formula & space group & functional & remark & result \\
\hline
Mo2S3Te & Pm & optPBE-vdW & - & volume of the unit cell (6 atoms) 125.4 Å³; volume per atom 20.91 Å³ \\
TiSi3O8 & #156 & DFT-PBEsol & - & volume of the unit cell 225.0 Å³; number of atoms in the cell 12; volume per atom 18.75 Å³ \\
B2 NiTi & Pm-3m & MEAM (force field) & - & volume of the unit cell 26.98 Å³; number of atoms in the cell 2 \\
Pb4GeSi7 & #156 & MACE-MPA-0 (machine-learned potential) & doubtful: it relaxed to a cell whose proportions differ from the given one's by over 8% & volume of the unit cell 320.0 Å³; number of formula units Z 1 \\